First-principles data

Within HSE06, trigonal Al3CuNi2 (P-3m1) (on the lattice of Pd2CuAl3) is found to have a lowest Γ-point phonon frequency excluding acoustic modes (imaginary reported as negative) of 70.90 cm^-1.